DFT results

LaIrAl [Pnma] by r²SCAN => reflectance (450 nm) 53 %, reflectance (550 nm) 51 %, reflectance (633 nm) 49 %, reflectance (650 nm) 49 %
Ca₂Ga₂Sn [Cmmm] by r²SCAN => reflectance (450 nm) 57 %, reflectance (550 nm) 57 %, reflectance (633 nm) 60 %, reflectance (650 nm) 61 %
IrPdZnAl [P4mm] by r²SCAN => reflectance (450 nm) 43 %, reflectance (550 nm) 51 %, reflectance (633 nm) 55 %, reflectance (650 nm) 56 %
Li₂PtP [R3m] by r²SCAN => reflectance (450 nm) 36 %, reflectance (550 nm) 49 %, reflectance (633 nm) 56 %, reflectance (650 nm) 56 %
Rh2PtSn4 [C2/m] by r²SCAN => reflectance (450 nm) 47 %, reflectance (550 nm) 54 %, reflectance (633 nm) 57 %, reflectance (650 nm) 57 %
Sr₂ZnInN [P2₁/m] by r2SCAN+rVV10 => reflectance (450 nm) 39 %, reflectance (550 nm) 36 %, reflectance (633 nm) 45 %, reflectance (650 nm) 46 %
BaPdZnSb2 [P4/nmm] by r2SCAN+rVV10 => reflectance (450 nm) 46 %, reflectance (550 nm) 38 %, reflectance (633 nm) 42 %, reflectance (650 nm) 44 %
Y2Ir4InSn3 [P-4m2] by r²SCAN => reflectance (450 nm) 45 %, reflectance (550 nm) 50 %, reflectance (633 nm) 50 %, reflectance (650 nm) 50 %
Mg₂ZrN₂ [P3̄m1] by r2SCAN+rVV10 => reflectance (450 nm) 16 %, reflectance (550 nm) 40 %, reflectance (633 nm) 52 %, reflectance (650 nm) 53 %
VMo₅ [Cmmm] by r²SCAN => reflectance (450 nm) 57 %, reflectance (550 nm) 59 %, reflectance (633 nm) 60 %, reflectance (650 nm) 61 %
Fe₂NiGaN [P4/mmm] by r²SCAN => reflectance (450 nm) 45 %, reflectance (550 nm) 49 %, reflectance (633 nm) 51 %, reflectance (650 nm) 51 %
Ni₂CuAl₃ [P4/mmm] by r²SCAN => reflectance (450 nm) 50 %, reflectance (550 nm) 58 %, reflectance (633 nm) 48 %, reflectance (650 nm) 46 %
HoAl [Pbcm] by r²SCAN => reflectance (450 nm) 50 %, reflectance (550 nm) 54 %, reflectance (633 nm) 57 %, reflectance (650 nm) 58 %
Hf₃Mn₂Zn [P4/mmm] by r²SCAN => reflectance (450 nm) 41 %, reflectance (550 nm) 45 %, reflectance (633 nm) 49 %, reflectance (650 nm) 49 %
Ta₅FeRu₄ [P4/mmm] by r²SCAN => reflectance (450 nm) 54 %, reflectance (550 nm) 52 %, reflectance (633 nm) 51 %, reflectance (650 nm) 51 %
Ta2MoRh [P4/mmm] by r²SCAN => reflectance (450 nm) 57 %, reflectance (550 nm) 63 %, reflectance (633 nm) 58 %, reflectance (650 nm) 58 %
Ti₆PdSe₂ [P6̄2m] by r²SCAN => reflectance (450 nm) 52 %, reflectance (550 nm) 57 %, reflectance (633 nm) 61 %, reflectance (650 nm) 62 %
Hf₂C [Fd3̄m] by r²SCAN => reflectance (450 nm) 44 %, reflectance (550 nm) 46 %, reflectance (633 nm) 51 %, reflectance (650 nm) 51 %
La₄As₃Se [Pmmm] by r2SCAN+rVV10 => reflectance (450 nm) 30 %, reflectance (550 nm) 31 %, reflectance (633 nm) 31 %, reflectance (650 nm) 31 %
Fe₅Rh₄Pd [P4/mmm] by r²SCAN => reflectance (450 nm) 56 %, reflectance (550 nm) 57 %, reflectance (633 nm) 56 %, reflectance (650 nm) 56 %
CaNiAs₂ [P4/nmm] by r²SCAN => reflectance (450 nm) 47 %, reflectance (550 nm) 55 %, reflectance (633 nm) 64 %, reflectance (650 nm) 66 %
MgMn₂Ni₉ [P4/mmm] by r²SCAN => reflectance (450 nm) 59 %, reflectance (550 nm) 63 %, reflectance (633 nm) 62 %, reflectance (650 nm) 60 %
La₂SnBi₅ [Cmmm] by r2SCAN+rVV10 => reflectance (450 nm) 63 %, reflectance (550 nm) 66 %, reflectance (633 nm) 69 %, reflectance (650 nm) 69 %
TmCoGa₅ [P4/mmm] by r²SCAN => reflectance (450 nm) 62 %, reflectance (550 nm) 53 %, reflectance (633 nm) 51 %, reflectance (650 nm) 52 %
Mg2Pd3Sn2 [R3m] by r²SCAN => reflectance (450 nm) 26 %, reflectance (550 nm) 63 %, reflectance (633 nm) 75 %, reflectance (650 nm) 76 %
La₃Pd₂Au [R3̄c] by r²SCAN => reflectance (450 nm) 41 %, reflectance (550 nm) 54 %, reflectance (633 nm) 65 %, reflectance (650 nm) 65 %
Y₂Pt₄InGa₃ [P4̄m2] by r²SCAN => reflectance (450 nm) 39 %, reflectance (550 nm) 52 %, reflectance (633 nm) 56 %, reflectance (650 nm) 60 %
CaMg3Ga2 [Immm] by r²SCAN => reflectance (450 nm) 66 %, reflectance (550 nm) 66 %, reflectance (633 nm) 65 %, reflectance (650 nm) 65 %
ScPd₅Zn₂ [I4/mmm] by r²SCAN => reflectance (450 nm) 61 %, reflectance (550 nm) 53 %, reflectance (633 nm) 52 %, reflectance (650 nm) 53 %
La₂Au₂Si₃ [Cmcm] by r²SCAN => reflectance (450 nm) 54 %, reflectance (550 nm) 52 %, reflectance (633 nm) 55 %, reflectance (650 nm) 55 %
LaY₂Ni [P4/mmm] by r²SCAN => reflectance (450 nm) 54 %, reflectance (550 nm) 60 %, reflectance (633 nm) 61 %, reflectance (650 nm) 62 %
Sr₂GaBiP [P2₁/m] by r2SCAN+rVV10 => reflectance (450 nm) 34 %, reflectance (550 nm) 32 %, reflectance (633 nm) 34 %, reflectance (650 nm) 36 %